Calculated properties

Within r2SCAN, TiRuRhZn (F4̄3m, no. 216) is found to have a unit cell volume (16 atoms) of 221.6 Å³.
ZGP (C222, no. 21) was studied in B3LYP, where its cell volume equals 167.4 Å³ and its number of atoms in the cell equals 8.
CsAuO (I4/mmm, no. 139) was studied in r²SCAN+rVV10, where its unit cell volume equals 624.9 Å³, its number of formula units Z equals 8 and its volume per atom equals 26.04 Å³.
Zn₅Ni₂₄MnO₃₀ (C2/m, no. 12) was studied in r²SCAN+U, where its volume of the unit cell equals 1116 Å³, its number of formula units Z equals 2 and its volume per atom equals 9.300 Å³.
Al₃PAs₂ (Cm, no. 8) was studied in PBE, where its cell volume V (Z = 2) equals 271.1 Å³.
LaRuF₇ (Pna2₁, no. 33) was studied in r²SCAN+rVV10, where its cell volume V equals 484.6 Å³ and its number of atoms in the cell equals 36.
(NO₂)₇Pd(NO)(PF₆)₈ (Pm, no. 6) was studied in HSE06+D3, where its conventional cell volume (Z = 1) equals 1006 Å³ and its volume per atom equals 12.58 Å³.
Lu₃CuO₆ (P1̄, no. 2) was studied in PBEsol, where its unit cell volume (Z = 1) equals 121.2 Å³.
MgV₃O₇ (Pnma, no. 62) was studied in r²SCAN+U, where its cell volume equals 526.7 Å³ and its number of atoms in the cell equals 44.
In₆AlGaAs₈ (Amm2, no. 38) was studied in PBEsol, where its cell volume equals 856.8 Å³ and its number of formula units Z equals 2.
Mo3Rh2Cu3 (R32) was studied in PBEsol, where its conventional cell volume (hexagonal axes) equals 327.7 Å³, its number of atoms in the cell equals 24 and its volume per atom equals 13.65 Å³.
Within PW91, hexagonal magnesium diboride is found to have a cell volume (3 atoms) of 28.80 Å³.
Within MEAM (force field), Mn₂Fe₅Ni₃ (P2/m, no. 10) is found to have a unit cell volume of 117.4 Å³, a number of formula units Z of 1 and a volume per atom of 11.74 Å³.
BeSiP₂ (Amm2, no. 38) was studied in HSE06, where its volume of the conventional unit cell (Z = 8) equals 529.6 Å³.
RuAl3 (Pmmn) was studied in r2SCAN, where its cell volume (Z = 2) equals 119.9 Å³.
Within MACE-MPA-0 (machine-learned potential), Co₄Pt₅ (I4/mmm, no. 139) is found to have a unit cell volume of 249.3 Å³ and a number of formula units Z of 2.